SCAN+rVV10 run on MgLa2Ge2 (P4/mbm) finished: density of states within about 0.4 eV of the Fermi energy = 0.338 states/eV per atom
rev-vdW-DF2 run on SnGePbSi5 (Cm) finished: density of states within about 0.4 eV of the Fermi energy = 0.071 states/eV per atom